DFT results

rhombohedral LiCrSe₂ (space group R3m, #160); r²SCAN+rVV10; net moment: 0.8 μB per atom